Calculated properties

Compound	Space group	Method	Result
Be4 Fe1 Si1	F-43m	r2SCAN	unit cell volume 196.1 Å³; number of formula units Z 4; volume per atom 8.170 Å³
ZrH3	Fm-3m	r2SCAN	unit-cell volume 112.8 Å³; number of formula units Z 4
Ir1 Sb1 Te1	P213	PBEsol	volume of the conventional unit cell 262.4 Å³; number of formula units Z 4
Br2 I2 Sn3 Te1	P-3m1	r2SCAN+rVV10	unit-cell volume 286.6 Å³; number of formula units Z 1; volume per atom 35.83 Å³